Simulation summary

V₂Ni in Fm-3m, cubic; PET-OMat-S (machine-learned potential); cell volume V: 174.2 Å³; number of formula units Z: 4
Sr₂CdFeO₄ in I4/mmm, tetragonal; PBEsol; conventional cell volume (Z = 2): 225.9 Å³; volume per atom: 14.12 Å³
Ta2ReS5Se in Cm; rVV10; conventional cell volume (18 atoms): 353.7 Å³
Cu₂MnWTe₅ in C2, monoclinic; r2SCAN+rVV10; unit cell volume: 1867 Å³; number of atoms in the cell: 72; volume per atom: 25.93 Å³
Ga₃B₂NP₄ in R3m, rhombohedral; LDA; volume of the unit cell (hexagonal axes, Z = 3): 437.8 Å³; volume per atom: 14.59 Å³
La₄CoBi₂ in I4/mmm, tetragonal; r2SCAN+rVV10; unit cell volume: 443.5 Å³; number of atoms in the cell: 14; volume per atom: 31.68 Å³
GdCu2I4Br in I4/m; r2SCAN; volume of the unit cell (Z = 2): 537.9 Å³
hexagonal close-packed Lu; PBE; conventional cell volume: 58.31 Å³; number of atoms in the cell: 2
TiMoN in I4₁md, tetragonal; MACE-MPA-0 (machine-learned potential); cell volume V: 145.9 Å³; number of atoms in the cell: 12
LiTlSrCl₄ in P2₁/m, monoclinic; r2SCAN+rVV10; volume of the conventional unit cell (Z = 2): 369.5 Å³
BaCu2O2 in I41/amd; CHGNet 0.3.0 (machine-learned potential); unit cell volume (Z = 4): 337.0 Å³
Mg₂Zn₃SSe₄ in Cm, monoclinic; HSE06; unit-cell volume: 474.1 Å³; number of atoms in the cell: 20; volume per atom: 23.71 Å³